Na2MgZnB2N4 (C222) | TM | conventional cell volume: 289.1 Å³ | number of formula units Z: 2
SrCaIn2Al2Te4Se4 (P2, monoclinic) | PBEsol | conventional cell volume (14 atoms): 419.5 Å³
Al6BP7 (R3m) | PBEsol | conventional cell volume (hexagonal axes, Z = 3): 808.0 Å³
SnHfS4 (P3m1) | PBE+D3(BJ) | conventional cell volume (Z = 2): 266.7 Å³